DFT results

Compound, Space group, Case, Functional, ΔHf [eV atom⁻¹]
NbRhSb, F-43m, -, r2SCAN+rVV10, -0.43
BaPt2CuAu2, Cccm, -, r2SCAN+SOC, -0.42
FeTc2O8, C2/m, -, r2SCAN+rVV10, -1.52
Na3Ti2VSe6, C2/m, -, r2SCAN, -1.34
Pd3SeS5, R3, -, rVV10, -0.30
La2ZnGa10, I4/mmm, -, r2SCAN, -0.45
YFe3Si2, P6/mmm, -, r2SCAN, -0.46
RbK2HgF6, P21/c, -, r2SCAN, -2.32
BaTe4O9, C2/c, -, "r2SCAN, corrected for spin-orbit coupling", -1.44
Cr2HfZrTa2C6, Pmm2, 1 + 1 superlattice, PBEsol, -0.43
Pb2IrF8, C2/m, -, r2SCAN, -2.18
Mn2PdTe4, Fd-3m, -, r2SCAN+rVV10, -0.40
KCdSnBr5, C2/c, -, r2SCAN+rVV10, -1.14
TaVCo, P4/nbm, -, PBEsol, -0.15
CI4 (carbon tetraiodide), Fdd2, -, PET-MAD-S 1.6+D3(BJ) (machine-learned potential), 0.29
BaMn2O3, Immm, -, r2SCAN+U, -2.31
Y6MnSn2S14, P3, -, r2SCAN, -1.77
Ag3RuCl6, R3, -, r2SCAN+rVV10, -0.71
Y4RuIr3, P4/mmm, -, r2SCAN, -0.73
C14H13CuN3OS, P-1, -, r2SCAN+rVV10, -0.07
Ca2HoZn3, P4/mmm, -, r2SCAN, -0.29
RbU2O6, P4mm, -, r2SCAN, -3.20
Tl3Ca2NpSe6, C2/m, -, r2SCAN+rVV10, -1.33
La3Ni4In7, C2/m, -, r2SCAN, -0.46